InGaNAs (P3m1), +2.4% biaxial strain in the (0001) plane by PBE -> density of states within about 0.2 eV of the Fermi level 0.279 states/eV per atom, mean Fermi velocity 3.831 10⁵ m/s
MnNiO6Sb (P42nm) by r2SCAN -> lead of parallel spins over the best other order 4 meV per magnetic atom
FeH7Li3 (P1) by r2SCAN -> magnetic moment 0.00 μB per atom
rhombohedral graphite (C) (R-3m), sheet, 2 layers by LDA -> cleavage energy 0.17 J/m²
RuRhAgAl (F-43m) by PBEsol -> lowest optical phonon at the zone centre (negative if imaginary) 153.0 cm⁻¹
Cu2O, doped with 10^19 cm⁻³ K, grown at 450 °C with anion share 0.5 by VASP (PBEsol) -> log10 of the holes per cm³ 19.37, acceptor level 0.145 eV
rock-salt ZrB (Fm-3m) by PET-OMAD-S (machine-learned potential) -> longitudinal speed of sound in a polycrystal 6.441 km/s, transverse speed of sound in a polycrystal 3.715 km/s, elastic Debye temperature 504.8 K
C2VW (P-6m2) by SevenNet-0 (machine-learned potential) -> bulk modulus 310 GPa
Cl4Cs2Mg (Pnma) by r2SCAN+rVV10 -> density 3.08 g/cm³, energy above competing phases 30 meV/atom, cohesive energy 3.55 eV/atom
IrScSi2 (Pnma) by PBEsol with the coupling to phonons -> Sommerfeld coefficient γ 1.71 mJ/(mol K²)
Al2Li3 (R-3m) by rev-vdW-DF2 -> formation energy -0.20 eV per atom
Pb2V2O7 (P21/c) by r2SCAN+rVV10 -> magnetic moment 0.00 μB per atom
AlGaP2 (P-4m2) by PET-OMat-S (machine-learned potential) -> mean lattice thermal conductivity at 300 K 42.81 W/(m K), lattice thermal conductivity across the c axis at 300 K 47.02 W/(m K), lattice thermal conductivity along the c axis at 300 K 34.41 W/(m K), mean lattice thermal conductivity at 300 K with a single isotope of each element 43.97 W/(m K)
MgMnNbVO6 (R3) by r2SCAN -> largest atomic moment 4.03 μB, magnetisation 0.32 T
Pt3Sb (I4/mmm) by r2SCAN -> formation energy -0.19 eV per atom
GeTiW (R3m) by PBEsol -> lowest optical phonon at the zone centre (negative if imaginary) -92.18 cm⁻¹
Sr2TiVO6 (Fm-3m), double counting: following, kelvin: 600 by PBEsol+DMFT at 600 K, paramagnetic -> paramagnet's gap by DMFT 0.0 eV, paramagnet's largest lasting local moment along one axis by DMFT 0.9 μB, largest instantaneous local moment along one axis by DMFT 1.55 μB
gadolinium(III) telluride (R-3) by r2SCAN+rVV10 -> formation energy -1.55 eV per atom
hexagonal close-packed potassium metal by PET-OMAD-S (machine-learned potential) -> energy relative to the bcc structure -0.08 meV/atom
tungsten mononitride (P63/mmc) by PW91 -> density of states within about 0.4 eV of the Fermi level 0.429 states/eV per atom
Na2TiO3 (C2/c), gap: G0W0 by the Bethe-Salpeter equation (on r2SCAN's bands) -> binding energy of the lowest singlet exciton by the Bethe-Salpeter equation 1.880 eV, height of the first bright exciton above the lowest singlet 0.000 meV, total oscillator strength of the first bright exciton 0.11 per nm³, best-polarised oscillator strength of the first bright exciton 0.3 per nm³, height of the lowest singlet exciton above the lowest triplet 47.5 meV
ISY (Pmmn) by r2SCAN+rVV10 -> electron effective mass 1.33 electron masses
InK2Se4Ta (I-42m) by the Bethe-Salpeter equation (on r2SCAN's bands) -> binding energy of the lowest singlet exciton by the Bethe-Salpeter equation 0.489 eV, height of the lowest singlet exciton above the lowest triplet 70.0 meV
HfNiRuSi2 (I-4m2) by PBEsol -> lowest optical phonon at the zone centre (negative if imaginary) 116.4 cm⁻¹, resistivity from phonons at 300 K (in the basal plane) 25.85 μΩ cm, resistivity from phonons at 300 K (along c) 13.77 μΩ cm, electron-phonon coupling constant λ 0.359, electrons' mean free path at 300 K 6.710 nm
pyrite-type palladium diantimonide by vdW-DF-C09 -> density of states within about 0.4 eV of the Fermi level 0.346 states/eV per atom
AlInN3Sc (P3m1), uniaxially strained by +1% along [0001] by PBEsol -> lowest optical phonon at the zone centre (negative if imaginary) 126.8 cm⁻¹
AsAuCsIr (P4/nmm) by r2SCAN -> magnetic moment 0.00 μB per atom
CsPo2Tl (I4/mcm) by r2SCAN+rVV10 -> density 7.55 g/cm³, cohesive energy 2.57 eV/atom
copper niobium sulfide (I-42m) by r2SCAN -> theoretical band gap 0.50 eV
rhombohedral aluminium fluoride, biaxially strained by +3% in the (0001) plane by PBEsol -> energy relative to the unstrained cell 1.783 meV/atom, mean in-plane stress, positive in tension 1.645 GPa
Cl4I2MoRb2 (I4/mmm) by r2SCAN+U+rVV10 -> largest atomic moment 1.44 μB, magnetisation 0.00 T, lead of parallel spins over the best other order -6 meV per magnetic atom
CuPt2 (P-3m1) by PBEsol -> resistivity from phonons at 300 K (in the basal plane) 5.940 μΩ cm, resistivity from phonons at 300 K (along c) 7.169 μΩ cm, electron-phonon coupling constant λ 0.283, electrons' mean free path at 300 K 10.89 nm